Computed values

Within DFT-r2SCAN, AlRhMg₂ (P4mm, no. 99) is found to have a principal component of the electric field gradient at the rhodium site of 1.20 ×10²¹ V/m², a ηQ(Rh) of 0.00, a principal component of the electric field gradient at the aluminum site of 0.82 ×10²¹ V/m², a ηQ(Al) of 0.00, a magnitude of e²qQ/h at the Al site of 2.89 MHz and a highest NQR transition frequency for Al of 0.868 MHz.
Within DFT-r2SCAN, MoV₃ (Fm-3m, no. 225) is found to have a cell parameter a of 6.050 Å, a D_calc of 7.460 g/cm^3 and an average nearest-neighbor distance of 2.620 Å.